Computed values

karrooite (MgTi2O5) (Cmcm), at 600 K; r²SCAN; median free path ℓ of the phonons that carry heat 25 nm; median group velocity v_g of the heat carriers 4.3 km/s; median lifetime of heat-carrying phonons 4.5 ps
BaIn2Te4 (P4/nbm), at 600 K; r2SCAN+rVV10; median free path ℓ of the phonons that carry heat 18 nm; median group velocity v_g of the heat carriers 1.4 km/s; median lifetime of heat-carrying phonons 11 ps
As1 Ba1 Mn2 P1 (I4mm, #107), absolute temperature 300 K; r²SCAN; median free path ℓ of the phonons that carry heat 20 nm; median group velocity v_g of the heat carriers 1.9 km/s; median lifetime of heat-carrying phonons 11 ps
Li4TlF7 (F-43m), at 300 K; r²SCAN; median free path ℓ of the phonons that carry heat 17 nm; median group velocity v_g of the heat carriers 1.9 km/s; median lifetime of heat-carrying phonons 9.7 ps
Ca1 O8 V2 Zr1 (I-4m2, #119), absolute temperature 600 K; r²SCAN; median free path ℓ of the phonons that carry heat 6.3 nm; median group velocity v_g of the heat carriers 3.4 km/s; median lifetime of heat-carrying phonons 1.4 ps
γ-Ge3N4 (Fd-3m, #227), absolute temperature 600 K; r²SCAN; median free path ℓ of the phonons that carry heat 95 nm; median group velocity v_g of the heat carriers 5.1 km/s; median lifetime of heat-carrying phonons 17 ps
Ca3P4 (Fdd2), at 600 K; r²SCAN; median free path ℓ of the phonons that carry heat 14 nm; median group velocity v_g of the heat carriers 3.4 km/s; median lifetime of heat-carrying phonons 3.9 ps
Ni2TiO4 (Fd-3m), at 300 K; r2SCAN+U; median free path ℓ of the phonons that carry heat 140 nm; median group velocity v_g of the heat carriers 3.8 km/s; median lifetime of heat-carrying phonons 26 ps
Cd1 O3 Se1 (Pnma, #62), absolute temperature 300 K; r²SCAN; median free path ℓ of the phonons that carry heat 16 nm; median group velocity v_g of the heat carriers 2.1 km/s; median lifetime of heat-carrying phonons 7.5 ps
Sr2GdRuO6 (P21/c), at 300 K; r²SCAN; median free path ℓ of the phonons that carry heat 26 nm; median group velocity v_g of the heat carriers 2.8 km/s; median lifetime of heat-carrying phonons 8.7 ps
Ag2 Cr2 Pd1 S6 (C2/m, #12), absolute temperature 600 K; r²SCAN; median free path ℓ of the phonons that carry heat 8.5 nm; median group velocity v_g of the heat carriers 2.5 km/s; median lifetime of heat-carrying phonons 3.3 ps
SrCaAs2 (P-62m), at 600 K; r2SCAN+rVV10; median free path ℓ of the phonons that carry heat 20 nm; median group velocity v_g of the heat carriers 2.5 km/s; median lifetime of heat-carrying phonons 6.9 ps
K1 Mn1 Na1 O2 (Cccm, #66), absolute temperature 300 K; r2SCAN+U; median free path ℓ of the phonons that carry heat 3.8 nm; median group velocity v_g of the heat carriers 2.5 km/s; median lifetime of heat-carrying phonons 1.6 ps
Ge1 Si1 Te3 (P-31m, #162), absolute temperature 600 K; r2SCAN+rVV10; median free path ℓ of the phonons that carry heat 15 nm; median group velocity v_g of the heat carriers 1.8 km/s; median lifetime of heat-carrying phonons 7.8 ps
Er3 Ga1 S6 (Cmc2_1, #36), absolute temperature 300 K; r²SCAN; median free path ℓ of the phonons that carry heat 64 nm; median group velocity v_g of the heat carriers 2.4 km/s; median lifetime of heat-carrying phonons 25 ps
LuOI (P4/nmm), at 300 K; r2SCAN+rVV10; median free path ℓ of the phonons that carry heat 7.6 nm; median group velocity v_g of the heat carriers 2.3 km/s; median lifetime of heat-carrying phonons 3.9 ps
rhombohedral EuOF, absolute temperature 600 K; r²SCAN; median free path ℓ of the phonons that carry heat 13 nm; median group velocity v_g of the heat carriers 2.7 km/s; median lifetime of heat-carrying phonons 4.4 ps
B2 Mg1 O6 Si1 (R-3, #148), absolute temperature 300 K; r²SCAN; median free path ℓ of the phonons that carry heat 37 nm; median group velocity v_g of the heat carriers 5.8 km/s; median lifetime of heat-carrying phonons 6.1 ps
hexagonal YGaO3 (P6_3cm, #185), absolute temperature 600 K; r²SCAN; median free path ℓ of the phonons that carry heat 44 nm; median group velocity v_g of the heat carriers 3.9 km/s; median lifetime of heat-carrying phonons 8.2 ps
Ag1 In5 S8 (P-42m, #111), absolute temperature 300 K; r2SCAN+rVV10; median free path ℓ of the phonons that carry heat 19 nm; median group velocity v_g of the heat carriers 1.6 km/s; median lifetime of heat-carrying phonons 12 ps
MgSO4 (Cmcm), at 300 K; r²SCAN; median free path ℓ of the phonons that carry heat 19 nm; median group velocity v_g of the heat carriers 3.7 km/s; median lifetime of heat-carrying phonons 5.1 ps
Ni3Se4O10Cl2 (C2/m), at 300 K; r2SCAN+U; median free path ℓ of the phonons that carry heat 12 nm; median group velocity v_g of the heat carriers 2.4 km/s
Ba1 Cu2 O4 (I4_1/a, #88), absolute temperature 600 K; r²SCAN; median free path ℓ of the phonons that carry heat 22 nm; median group velocity v_g of the heat carriers 2.6 km/s; median lifetime of heat-carrying phonons 7.7 ps
AlB2-type ZrB2 (P6/mmm), at 300 K; r²SCAN; median free path ℓ of the phonons that carry heat 280 nm; median group velocity v_g of the heat carriers 5.3 km/s; median lifetime of heat-carrying phonons 48 ps